When WTa$_{3}$C$_{4}$ (Amm2, no. 38) is calculated with HSE06, the unit cell volume (16 atoms) is 216.5 Å³.
We ran r2SCAN on W$_{4}$TiC$_{5}$ (Amm2, no. 38) and found that its unit cell volume is 209.3 Å³ and its number of atoms in the cell is 20.
When BePbP$_{2}$ (R3m, no. 160) is calculated with PET-OMAD-S (machine-learned potential), the unit cell volume (hexagonal axes) is 247.5 Å³ and the number of atoms in the cell is 12.
When Sr2Pd3Au3Ga4 (P6/mmm) is calculated with r2SCAN, the unit cell volume (12 atoms) is 235.7 Å³.
We ran WC on Li$_{2}$CrSe$_{2}$ (P$\bar{4}$m2, no. 115) and found that its unit cell volume (Z = 1) is 104.9 Å³.
When Ga$_{6}$BAs$_{7}$ (R3m, no. 160) is calculated with PBEsol, the unit cell volume (hexagonal axes) is 899.0 Å³ and the number of atoms in the cell is 42.
When CsRbO$_{8}$BrCl (R3m, no. 160) is calculated with r2SCAN, the unit cell volume (hexagonal axes, 36 atoms) is 677.4 Å³ and the volume per atom is 18.82 Å³.
When SrCoSO$_{2}$ (P4/mmm, no. 123) is calculated with PBE, the unit cell volume is 72.68 Å³ and the number of formula units Z is 1.
We ran PBEsol on In$_{4}$CN$_{3}$ (Pm$\bar{3}$m, no. 221) and found that its unit cell volume (Z = 1) is 101.8 Å³.
We ran r²SCAN+rVV10 on KCuTe (P$\bar{6}$m2, no. 187) and found that its unit cell volume (3 atoms) is 84.39 Å³ and its volume per atom is 28.13 Å³.
When ZrNiBi (F-43m) is calculated with r2SCAN, the unit cell volume is 243.2 Å³ and the number of formula units Z is 4.
When Mn$_{3}$Co$_{4}$Si (P4/mmm, no. 123) is calculated with r2SCAN, the unit cell volume (8 atoms) is 90.06 Å³ and the volume per atom is 11.26 Å³.
When TaNbSn (Pnma, no. 62) is calculated with r2SCAN, the unit cell volume is 227.6 Å³ and the number of formula units Z is 4.
We ran BLYP on tetragonal Cs2KMoBrCl5 (I4mm, no. 107) and found that its unit cell volume is 691.6 Å³, its number of atoms in the cell is 20 and its volume per atom is 34.58 Å³.
When CaCu3P2 (C2/m) is calculated with r2SCAN, the unit cell volume is 360.0 Å³, the number of formula units Z is 4 and the volume per atom is 15.00 Å³.
When Mo$_{2}$CCl$_{2}$ (R$\bar{3}$m, no. 166) is calculated with optB86b-vdW, the unit cell volume (hexagonal axes) is 245.4 Å³ and the number of atoms in the cell is 15.
When LaAuZn$_{2}$Si (Imm2, no. 44) is calculated with SevenNet-0 (machine-learned potential), the unit cell volume (Z = 2) is 196.5 Å³ and the volume per atom is 19.65 Å³.
When MgCd3TeSe3 (P1) is calculated with r2SCAN, the unit cell volume is 238.4 Å³ and the number of formula units Z is 1.
We ran LDA on β-NiZn (Pm$\bar{3}$m, no. 221) and found that its unit cell volume is 22.25 Å³, its number of formula units Z is 1 and its volume per atom is 11.12 Å³.
When Al$_{3}$PAs$_{2}$ (P$\bar{3}$m1, no. 164) is calculated with vdW-DF, the unit cell volume (Z = 1) is 113.7 Å³.
When GaAl3N2P2 (P3m1) is calculated with PBEsol, the unit cell volume is 122.1 Å³, the number of formula units Z is 1 and the volume per atom is 15.26 Å³.
When TaIrRhZn (I$\bar{4}$m2, no. 119) is calculated with r²SCAN+rVV10, the unit cell volume (8 atoms) is 116.3 Å³.
When La4Eu3Rh4Te5 (R-3m) is calculated with PBE, the unit cell volume (hexagonal axes) is 1435 Å³, the number of formula units Z is 3 and the volume per atom is 29.89 Å³.
We ran PET-MAD-S 1.6+D3(BJ) (machine-learned potential) on Be2Cd2Se3Te (C2) and found that its unit cell volume (16 atoms) is 369.9 Å³ and its volume per atom is 23.12 Å³.